Formula; Symmetry; Functional; Result
TaAu3; Pmmn; r²SCAN; N(E_F) including spin-orbit coupling 0.32 per eV per atom
La4In3Sn; I4/mmm; r²SCAN; N(E_F) including spin-orbit coupling 0.46 per eV per atom
Sc3OsAl3Si2; P-62m; r²SCAN; "N(E_F) including spin-orbit coupling 0.21 per eV per atom; cohesive energy per atom with spin-orbit coupling (SOC) 5.22 eV per atom"
LaPd5Sb; R-3; r²SCAN; N(E_F) including spin-orbit coupling 0.31 per eV per atom
HfZr6Zn; Pm-3; r²SCAN; "N(E_F) including spin-orbit coupling 1.36 per eV per atom; cohesive energy per atom with spin-orbit coupling (SOC) 5.11 eV per atom"
Hf2Ti3Sn; Fmmm; r²SCAN; N(E_F) including spin-orbit coupling 0.61 per eV per atom
Pu2TcN3; Immm; r²SCAN; N(E_F) including spin-orbit coupling 0.65 per eV per atom
Pd8Bi2Te; C2/m; r²SCAN; N(E_F) including spin-orbit coupling 0.38 per eV per atom
Cs2AgAu; Amm2; r²SCAN; N(E_F) including spin-orbit coupling 0.06 per eV per atom
Ru2InSn; Fm-3m; r²SCAN; N(E_F) including spin-orbit coupling 0.32 per eV per atom
La2W2C3; P21/c; r²SCAN; "N(E_F) including spin-orbit coupling 0.42 per eV per atom; cohesive energy per atom with spin-orbit coupling (SOC) 6.79 eV per atom"
TaAl; P21/m; r²SCAN; "N(E_F) including spin-orbit coupling 0.47 per eV per atom; cohesive energy per atom with spin-orbit coupling (SOC) 5.83 eV per atom"